crystal & space group & method & result \\
\hline
antifluorite sodium telluride & - & vdW-DF3-opt2 & unit-cell volume (12 atoms) 381.5 Å³ \\
CaIn$_{2}$N$_{4}$Sn & Pmn2$_{1}$ & r2SCAN+rVV10 & unit-cell volume (16 atoms) 254.7 Å³ \\
AgPtW$_{6}$ & Pm$\bar{3}$ & DFT (PBEsol) & unit-cell volume 124.8 Å³; number of formula units Z 1 \\
Mo$_{3}$Ru & Pm$\bar{3}$n & r2SCAN meta-GGA & unit-cell volume 121.8 Å³; number of atoms in the cell 8 \\